the (100) Heusler InPd2Sc surface (Fm-3m, No. 225) (top layer half a plane of Pd, then ScIn) was studied in r2SCAN, where its outward displacement of the outermost Pd atoms relative to the slab centre equals -0.22 Å.

Within r2SCAN, the (0001) potassium hexahydroxyplumbate surface (R-3, No. 148) (top layer 3 H, then 3 O) is found to have an outward displacement of the outermost H atoms relative to the slab centre of 0.13 Å.

Within r2SCAN, the (010) surface of La2Al4O9 (Pbam) (ending in La over 2 O and Al) is found to have an outward displacement of the outermost La atoms relative to the slab centre of -0.01 Å.

Within r2SCAN, the (01-11) α-diboron trioxide surface (P3121, No. 152) (top layer BO2, then O) is found to have an outward displacement of the outermost B atoms relative to the slab centre of -0.43 Å.

Within r2SCAN, a (10-11)-oriented surface of NiPt2Ag intermetallic (R-3m, No. 166) (top layer half a plane of Ag, then Pt) is found to have an outward displacement of the outermost Ag atoms relative to the slab centre of 0.02 Å.

the (001) ThCr2Si2-type Ni2BaAs2 surface (top layer half a plane of Ba, then As) was studied in r2SCAN, where its outward displacement of the outermost Ba atoms relative to the slab centre equals -0.42 Å.

the (100) SrCuSe2O6 surface (C2/c, No. 15) (top layer O, then Se) was studied in r2SCAN, where its outward displacement of the outermost O atoms relative to the slab centre equals -0.18 Å.

A (001)-oriented surface of CaMgAg intermetallic (Pnma, No. 62) (top layer Ca, then Ag) was studied in r2SCAN, where its outward displacement of the outermost Ca atoms relative to the slab centre equals -0.11 Å.

the (10-1) AlPO4·2H2O surface (P21/c, No. 14) (top layer H (out of OH), then O (out of AlPO3H), H, O (out of OH), H (out of OH), O, AlPO2H (out of AlPO3H), OH, O (out of OH) and AlPO3H) was studied in r2SCAN, where its outward displacement of the outermost H atoms relative to the slab centre equals -0.54 Å.

A (101)-oriented surface of zirconium chromium silicide ZrCrSi (Pnma, No. 62) (top layer ZrSi, then Zr) was studied in r2SCAN, where its outward displacement of the outermost Si atoms relative to the slab centre equals -0.06 Å and its outward displacement of the outermost Zr atoms relative to the slab centre equals -0.15 Å.

Within r2SCAN, the (100) beta-Mn-type Co2Mo3N surface (top layer Mo, then Co) is found to have an outward displacement of the outermost Mo atoms relative to the slab centre of -0.17 Å.

A (110)-oriented surface of yttrium indium nitride Y6In2N (Fm-3m, No. 225) (top layer 2 Y, then Y2In2N) was studied in r2SCAN, where its outward displacement of the outermost Y atoms relative to the slab centre equals -0.04 Å.